Calculated properties

compound; space group; theory; result
GeMg2P4Sn; No. 7; r2SCAN meta-GGA; "unit cell volume 377.1 Å³; number of atoms in the cell 16; volume per atom 23.57 Å³"
intermetallic Y3Ag2Al; No. 123; HSE06 hybrid DFT; "cell volume V 143.9 Å³; number of formula units Z 1"
Ba2SrTi3O9 (barium strontium titanium oxide); No. 123; rigid-ion Morse (force field); "conventional cell volume (15 atoms) 188.6 Å³; volume per atom 12.58 Å³"
intermetallic BaHg2Tl2; No. 136; r2SCAN+rVV10; "unit-cell volume 589.0 Å³; number of atoms in the cell 20"
intermetallic Ag3Al4; No. 44; r2SCAN meta-GGA; "conventional cell volume (Z = 2) 229.5 Å³; volume per atom 16.39 Å³"
Li4FeAs2 (lithium iron arsenide); No. 28; r2SCAN meta-GGA; volume of the unit cell (14 atoms) 216.4 Å³
AlBP2; No. 160; PBE+D3(BJ); "unit-cell volume (hexagonal axes) 188.1 Å³; number of atoms in the cell 12"
Pt5PdS12; C2/m; rev-vdW-DF2; "cell volume V 691.3 Å³; number of formula units Z 2; volume per atom 19.20 Å³"
intermetallic ScMnPt6; No. 225; r2SCAN meta-GGA; unit cell volume (32 atoms) 492.8 Å³
In3S4 (indium sulfide); No. 227; HSE06 hybrid DFT; "unit cell volume (56 atoms) 1348 Å³; volume per atom 24.07 Å³"
ClO4Ta; No. 9; r2SCAN+rVV10; "unit cell volume 346.1 Å³; number of atoms in the cell 24; volume per atom 14.42 Å³"
Mg4Se3Te; No. 156; PET-MAD-S 1.6 (machine-learned potential); "unit cell volume 224.8 Å³; number of atoms in the cell 8"